According to r²SCAN+rVV10 with HSE06 band edges, Pm-3m YMg(100) on I-4 ZnGa2S4(100) (remark: this method failed a lab check: a barrier's change between two metals on one substrate) has a Schottky barrier height for electrons of 1.17 eV and a Schottky barrier height for holes of 2.40 eV. At the PBEsol level, Li2Ta2SeS3 [P3m1, no. 156] (+1.5% uniaxial strain along [1-100]) shows a min. optical phonon freq. at Γ (imag. as negative) of 44.62 cm-1, an average electronic part of the relative permittivity of 11.90 and a n_avg (long-wavelength limit, mean over directions) of 3.450. At the r²SCAN+rVV10 level, TmAu(110) [Pm-3m] grown on HoTl(110) [Pm-3m] shows an ideal work of separation of 1.93 J/m2, a shortest interatomic distance across the interface of 2.84 Å and a contact potential difference Φ(TmAu) − Φ(HoTl) of -0.169 eV. According to r²SCAN+rVV10, ZrSe3(001) [P21/m] grown on BaTiO3(100) [P4mm] has an ideal work of separation of 0.440 J/m2, a shortest interatomic distance across the interface of 2.94 Å and an interface dipole barrier of -0.484 eV. According to r²SCAN, rhombohedral LaOF has a bulk modulus of 119 GPa. At the r²SCAN level, Sr4CaTa3O12 [Im-3m, no. 229] shows an avg. Bader vol. (Sr) of 17.2 Å^3, an avg. Bader vol. (Ca) of 9.8 Å^3, an avg. Bader vol. (Ta) of 9.2 Å^3 and an avg. Bader vol. (O) of 14.0 Å^3. According to PBEsol, RbSr2TaO5 [Immm] has a min. optical phonon freq. at Γ (imag. as negative) of 71.02 cm-1, an average electronic part of the relative permittivity of 3.999 and a n_avg (long-wavelength limit, mean over directions) of 2.000. According to r²SCAN+rVV10 with HSE06 band edges, N on the O site in o'-P2O5 (site 4c at 0.23 0.25 0.01, in the growth that favours it most) (remark: further charges may be stable) has a formation energy at the VBM for charge state 0 of 2.42 eV and a formation energy at the VBM for charge state -1 of 4.72 eV. At the r²SCAN level, Sc4Ir2Au [R-3m] shows a ρ(300 K) of 18 μΩ cm. At the r²SCAN with HSE06 band edges level, Li on Ca's site in Ca2ZrTiSi2O10 [P-1] (remark: further charges may be stable) shows a zero-phonon line (ZPL) for electron capture at q = 0 of 3.91 eV, a d_FC (electron capture, initial charge state 0) of 1.50 eV, an average phonon energy for electron capture in charge state 0 of 61 meV, a lower bound on the Huang–Rhys factor S for electron capture in charge state 0 of 24.5, a configuration-coordinate crossing-point barrier for electron capture by the 0 charge state of 0.96 eV and an emission peak energy for radiative electron capture in charge state 0 of 2.40 eV. According to r²SCAN with HSE06 band edges, interstitial H in AgCd2GaS4 [I-42m] has a transition level (+/-) above E_v of 1.93 eV and a transition level (+/-) below E_c of 0.18 eV. According to a photodiode's simulation (drift-diffusion, with HSE06's gap and carriers and r²SCAN's spectrum), LaYCS [R3m, no. 160] (wavelength: 850, thickness: 600, diameter: 5, bias: 1.2, gap: HSE06, bands: hse06) has a photodiode f_3dB of 27.66 GHz, a QE at 850 nm of 100 %, a bandwidth × quantum efficiency of 27.65 GHz and a photodiode saturation current density of 16632.8 A/cm².